Compound	Space group	Functional	min. wavelength for anomalous dispersion (negative β2) in a waveguide [nm]
Sr3Ga2O6	No. 139	MPB, on r2SCAN with the gap of HSE06	735